Boltzmann equation in r2SCAN+U, with Mg's mass set to 65.4 gives normal spinel Mg2TiO4 [Fd-3m] (temperature: 300, mass of: Mg, mass: 65.4) a relative coherence contribution to the lattice thermal conductivity at 300 K (BTE, r2SCAN+U, mass of one element modified) of 2.92 %, a four-phonon scattering fraction for heat-carrying phonons at 300 K (BTE, r2SCAN+U, one element's mass changed) of 4.1 %, a κ-weighted median phonon MFP at 300 K with mass substitution on one element (Boltzmann transport, r2SCAN with Hubbard U) of 150.1 nm, a r²SCAN+U phonon BTE thermal conductivity in the a direction at 300 K with a modified mass for one atomic species of 19.56 W/m·K, a r2SCAN+U phonon thermal conductivity in the b direction at 300 K from the Boltzmann transport equation with one element's atomic mass changed of 19.56 W/m·K and a lattice thermal conductivity along the c axis at 300 K (BTE, r2SCAN+U, one element's mass altered) of 19.56 W/m·K.